{"formula": "VTcTe", "sg": "F4̄3m", "xc": "r2SCAN+rVV10", "total spin moment [μB per formula unit]": 0.00}
{"formula": "Sc₂ZnGe₂", "sg": "P4/mbm", "xc": "DFT-r2SCAN", "total spin moment [μB per formula unit]": 0.00}